Computed values

- ordered Mg3In0.5Al0.5 in P4/mmm, no. 123: PBEsol lowest optical phonon at the zone centre (negative if imaginary) 89.72 cm⁻¹, resistivity from phonons at 300 K (in the basal plane) 5.852 μΩ cm, resistivity from phonons at 300 K (along c) 6.272 μΩ cm, electron-phonon coupling constant λ 0.364, electrons' mean free path at 300 K 15.76 nm
- Co3La2Ge in R-3m, no. 166: PET-OMat-S (machine-learned potential) lowest optical phonon at the zone centre (negative if imaginary) 36.37 cm⁻¹
- A15 PbV3: HSE06 lowest optical phonon at the zone centre (negative if imaginary) 64.01 cm⁻¹
- Ni2FeMn3 in P4/mmm, no. 123, +3% (110) biaxial strain: PBEsol lowest optical phonon at the zone centre (negative if imaginary) 126.5 cm⁻¹
- rhombohedral ZIS, +0.5% (0001) biaxial strain: rVV10 lowest optical phonon at the zone centre (negative if imaginary) 30.87 cm⁻¹
- CaFr2Cl4 in I4/mmm, no. 139: PBEsol lowest optical phonon at the zone centre (negative if imaginary) 29.94 cm⁻¹
- CuV2C in R-3m, no. 166: PET-OMat-S (machine-learned potential) lowest optical phonon at the zone centre (negative if imaginary) 107.0 cm⁻¹
- Sb4Se3 in Pnma: r2SCAN+D3(BJ) lowest optical phonon at the zone centre (negative if imaginary) 14.35 cm⁻¹